Q: What does DFT (r2SCAN) give for Y11Fe4In9 (Cmmm)?
A: The E_hull is 98 meV per atom, the cohesion energy is 3.97 eV atom⁻¹, the density of states at the Fermi level is 0.49 per eV per atom, the Sommerfeld constant without mass enhancement is 28.1 mJ/(mol K²) and the ρ is 6.40 g/cm^3.

Q: What does DFT (r2SCAN) give for CaYZn (I4mm)?
A: The E_hull is 75 meV per atom, the cohesion energy is 2.74 eV atom⁻¹, the density of states at the Fermi level is 0.84 per eV per atom, the Sommerfeld constant without mass enhancement is 5.94 mJ/(mol K²) and the ρ is 3.81 g/cm^3.

Q: What does DFT (r2SCAN) give for Ca8Rh2Ir (Cm)?
A: The E_hull is 75 meV per atom, the cohesion energy is 3.41 eV atom⁻¹, the density of states at the Fermi level is 0.47 per eV per atom, the Sommerfeld constant without mass enhancement is 12.2 mJ/(mol K²), the ρ is 3.75 g/cm^3 and the heat of formation with spin-orbit effects included is -0.243 eV atom⁻¹.

Task: estimate the DFT (r2SCAN) result for CaPd5Si2 (Immm).
Answer: E_hull 28 meV per atom, cohesion energy 4.73 eV atom⁻¹, density of states at the Fermi level 0.37 per eV per atom, Sommerfeld constant without mass enhancement 6.96 mJ/(mol K²) and ρ 7.86 g/cm^3

Q: What does DFT (r2SCAN) give for CaCuIn6 (P4/mmm)?
A: The E_hull is 56 meV per atom, the cohesion energy is 2.74 eV atom⁻¹, the density of states at the Fermi level is 0.31 per eV per atom, the Sommerfeld constant without mass enhancement is 5.76 mJ/(mol K²) and the ρ is 6.55 g/cm^3.

Task: estimate the DFT (r2SCAN) result for BaPt2ZnGa (I-4m2).
Answer: E_hull 48 meV per atom, cohesion energy 4.32 eV atom⁻¹, density of states at the Fermi level 0.44 per eV per atom, Sommerfeld constant without mass enhancement 5.20 mJ/(mol K²), ρ 10.43 g/cm^3 and heat of formation with spin-orbit effects included -0.747 eV atom⁻¹

Q: What does DFT (r2SCAN) give for Mg17MnAl11 (Cm)?
A: The E_hull is 25 meV per atom, the cohesion energy is 2.50 eV atom⁻¹, the density of states at the Fermi level is 0.35 per eV per atom, the Sommerfeld constant without mass enhancement is 24.1 mJ/(mol K²) and the ρ is 2.24 g/cm^3.

Task: estimate the r2SCAN+rVV10 result for BaZrPd2Sb2 (P-3m1).
Answer: E_hull 0.0 meV per atom, cohesion energy 4.76 eV atom⁻¹, density of states at the Fermi level 0.43 per eV per atom, Sommerfeld constant without mass enhancement 6.06 mJ/(mol K²), ρ 7.72 g/cm^3 and heat of formation with spin-orbit effects included -0.975 eV atom⁻¹

Q: What does DFT (r2SCAN) give for CaIr4Sn6 (I-42m)?
A: The E_hull is 0.0 meV per atom, the cohesion energy is 5.01 eV atom⁻¹, the density of states at the Fermi level is 0.19 per eV per atom, the Sommerfeld constant without mass enhancement is 5.0 mJ/(mol K²), the ρ is 10.68 g/cm^3 and the heat of formation with spin-orbit effects included is -0.434 eV atom⁻¹.

Q: What does DFT (r2SCAN) give for LaCo2Zn9 (I41/amd)?
A: The E_hull is 42 meV per atom, the cohesion energy is 2.42 eV atom⁻¹, the density of states at the Fermi level is 0.44 per eV per atom, the Sommerfeld constant without mass enhancement is 12.6 mJ/(mol K²) and the ρ is 7.69 g/cm^3.

Q: What does DFT (r2SCAN) give for Ca5Ni6Ge6 (Im-3m)?
A: The E_hull is 31 meV per atom, the cohesion energy is 4.17 eV atom⁻¹, the density of states at the Fermi level is 0.36 per eV per atom, the Sommerfeld constant without mass enhancement is 14.6 mJ/(mol K²) and the ρ is 5.44 g/cm^3.

Q: What does r2SCAN+U give for CoAlIrO6 (P-31c)?
A: The E_hull is 122 meV per atom, the density of states at the Fermi level is 0.14 per eV per atom, the Sommerfeld constant without mass enhancement is 2.97 mJ/(mol K²), the ρ is 6.91 g/cm^3 and the heat of formation with spin-orbit effects included is -1.547 eV atom⁻¹.

Q: What does DFT (r2SCAN) give for MnPt2Ga2 (Pmmn)?
A: The E_hull is 51 meV per atom, the cohesion energy is 4.68 eV atom⁻¹, the density of states at the Fermi level is 0.34 per eV per atom, the Sommerfeld constant without mass enhancement is 4.00 mJ/(mol K²), the ρ is 11.84 g/cm^3 and the heat of formation with spin-orbit effects included is -0.611 eV atom⁻¹.

Q: What does DFT (r2SCAN) give for Rh18Zn11B8 (P4/mbm)?
A: The E_hull is 6 meV per atom, the cohesion energy is 4.90 eV atom⁻¹, the density of states at the Fermi level is 0.26 per eV per atom, the Sommerfeld constant without mass enhancement is 22.6 mJ/(mol K²) and the ρ is 9.87 g/cm^3.

Q: What does DFT (r2SCAN) give for Sc3Sn (Pmmn)?
A: The E_hull is 23 meV per atom, the cohesion energy is 4.32 eV atom⁻¹, the density of states at the Fermi level is 0.43 per eV per atom, the Sommerfeld constant without mass enhancement is 4.08 mJ/(mol K²), the ρ is 4.62 g/cm^3 and the heat of formation with spin-orbit effects included is -0.486 eV atom⁻¹.

Q: What does DFT (r2SCAN) give for Ti4Mo (I4/m)?
A: The E_hull is 28 meV per atom, the cohesion energy is 4.90 eV atom⁻¹, the density of states at the Fermi level is 1.37 per eV per atom, the Sommerfeld constant without mass enhancement is 16.20 mJ/(mol K²) and the ρ is 5.66 g/cm^3.
As measured, Ti0.8Mo0.2 (alloy, Im-3m) has a Sommerfeld coefficient of 7.1 mJ/(mol K²) (quenched, nominal composition, low-temperature specific heat).